Calculated properties

Compound & Symmetry & Method & Result \\
\hline
CaAg$_{7}$Al$_{5}$ & Imm2 & r2SCAN & shortest Ag–Al bond length 2.66 Å; minimum Al–Al interatomic distance 2.68 Å; shortest Ca–Ag bond length 3.08 Å \\
Y$_{6}$MoSb$_{2}$ & P-62m & r2SCAN+rVV10 & shortest Y–Mo bond length 2.92 Å; shortest Y–Sb bond length 3.17 Å \\